Computed values

Within GFN1-xTB (tight binding), InB3N4 in P-43m is found to have a unit cell volume of 65.62 Å³ and a number of formula units Z of 1. Cu3Au-type Pt3In was studied in LDA, where its unit cell volume (4 atoms) equals 62.10 Å³. CuMnSiO4 in Pnma was studied in r²SCAN+U, where its unit cell volume (28 atoms) equals 313.9 Å³ and its volume per atom equals 11.21 Å³. Within AFQMC, MgTlF3 in Pm-3m is found to have a unit cell volume (5 atoms) of 68.50 Å³. ordered In0.75Ga0.25 in Pm-3m was studied in PBEsol, where its unit cell volume (4 atoms) equals 94.90 Å³. Ca2NiSn6 in Amm2 was studied in r2SCAN, where its unit cell volume (18 atoms) equals 470.2 Å³. Ba2InSbO6 in Fm-3m was studied in r²SCAN+rVV10, where its unit cell volume equals 564.4 Å³, its number of atoms in the cell equals 40 and its volume per atom equals 14.11 Å³. NaRu5Zn2Al2As in P4/nmm was studied in r2SCAN, where its unit cell volume (22 atoms) equals 329.8 Å³.